Computed values

compound	symmetry	case	lab value	theory	remark	formation energy [eV atom⁻¹]
cubic MgAgCdSn	F$\bar{4}$3m	-	-	DFT-PBEsol	-	0.01
CdZn2SSe2	I-4m2	-	-	WC	doubtful: it includes the strain energy of another functional's geometry	-0.66
rhombohedral ZrVC$_{2}$	R3m	-	-	DFT-PBE	doubtful: it includes the strain energy of another functional's geometry	-0.06
tetragonal BaNi$_{2}$P$_{2}$	I4/mmm	-	-	DFT-r2SCAN	-	-0.89
tetragonal BaMgSbAs	P4/nmm	-	-	DFT-r2SCAN	-	-1.04
tetragonal Mg$_{2}$SnSSe$_{2}$	I4mm	-	-	DFT-r2SCAN	-	-1.05
hexagonal Ti$_{4}$WSi$_{3}$	P$\bar{6}$c2	nonmagnetic calculation	-	DFT-PBE	-	-0.68
orthorhombic CaAu	Pnma	-	-	DFT-PBE	-	-0.82
tetragonal Nb$_{2}$Tc$_{3}$Fe	P4/mmm	-	-	DFT-r2SCAN	-	-0.18
trigonal ordered Hf$_{0.8}$Zr$_{0.2}$Se$_{2}$	P$\bar{3}$m1	-	-	DFT-r2SCAN	doubtful: it includes the strain energy of another functional's geometry	-1.56
cubic HfAuAl	F$\bar{4}$3m	-	-	DFT-r2SCAN	-	-0.60
cubic UTc$_{2}$Si	Fm$\bar{3}$m	-	-	DFT-r2SCAN	-	-0.24
vacancy-ordered double perovskite rubidium hexachloroplatinate	-	-	formation enthalpy = -1245.6 kJ/mol (298 K)	RPBE	-	-1.46
rhombohedral Bi$_{2}$In$_{2}$Te$_{2}$Se$_{3}$	R$\bar{3}$m	-	-	r²SCAN+rVV10	-	-0.43
CaInBrCl2	Cmcm	-	-	r²SCAN+rVV10	-	-1.94
Ti3NbCN3	P4mm	-	-	DFT-r2SCAN	-	-1.55
orthorhombic LiMgF$_{3}$	Pnma	-	-	DFT-r2SCAN	-	-3.53
Na2OsSbO6	P-1	-	-	DFT-r2SCAN	-	-1.56
orthorhombic cesium auride	Cmcm	-	-	HSEsol	-	-0.21
trigonal PtGa$_{4}$Ge$_{3}$Te$_{6}$	P$\bar{3}$m1	-	-	r²SCAN+rVV10	-	-0.32
triclinic Na$_{4}$WO$_{5}$	P$\bar{1}$	-	-	DFT-r2SCAN	-	-2.18
CsSnI$_{2}$Br perovskite	P4/mmm	-	-	r²SCAN+rVV10	-	-1.14
K2PbSnO3	P21	-	-	DFT-r2SCAN	-	-1.49
MnFe2S4	I-4	-	-	DFT-r2SCAN	-	-0.67